DFT results

1. InZn2Y8 [C2/m]: r2SCAN meta-GGA plasma energy 2.04 eV, square root of the mean-square Fermi velocity 2.27 ×10⁵ m/s, figure of merit ρ0λ 29.6 ×10⁻¹⁶ Ω m², plasma frequency along the direction where it is lowest 1.54 eV, ωp,max 2.48 eV, ρ0λ along the best axis 21.0 ×10⁻¹⁶ Ω m²
2. Y2InTe4 [C2/m]: r2SCAN+rVV10 calculated bandgap 0.00 eV